First-principles data

Formula, Space group, System, Functional, Remark, Result, measured
LiNbO3-type TaLiO3, -, Hf substituting for Li (Hf_Li), DD-RSH-CAM, -, (+2/+3) thermodynamic transition level above the valence band edge 5.81 eV; (+2/+3) thermodynamic transition level below the conduction band edge 0.87 eV, -
trigonal GaSrGeH, "P3m1, #156", -, r²SCAN, signs depend on the cell's orientation, nonlinear optical coefficient d33 87.7 pm/V; nonlinear optical coefficient d22 41.8 pm/V; nonlinear optical coefficient d31 38.7 pm/V, -
monoclinic Pt4Ni3Cr2, "C2/m, #12", -, r²SCAN, -, partial DOS of Cr 3d states at E_F per eV and Cr atom 0.82; partial DOS of Ni 3d states at E_F per eV and Ni atom 1.19; partial DOS of Pt 5d states at E_F per eV and Pt atom 0.57, -
rhombohedral Hf3PdS6, "R-3, #148", -, r²SCAN, -, elastic constant C15 6.5 GPa, -
KVHBP2O9, P-1, -, HSE06, -, calculated minimum direct band gap 3.23 eV, -
monoclinic Pb2Cd3Se3TeS, "Cm, #8", -, GLLB-SC, -, CBM effective mass 0.43 m0, -
tetragonal PtNi2, "I4/mmm, #139", -, r²SCAN, -, mass density 14.08 g/cm3; formation energy ΔE_cp relative to the most competing phases 122 meV atom⁻¹; crystal binding energy relative to isolated atoms 4.98 eV atom⁻¹; density of states at the Fermi level 1.11 per eV per atom, -
NaCl-type RbI, -, -, vdW-DF-cx, -, elastic stiffness coefficient c33 27.8 GPa; elastic stiffness coefficient c44 2.5 GPa; elastic stiffness coefficient c66 2.5 GPa, "C44 2.9 GPa (rock-salt, single crystal, 300 K)"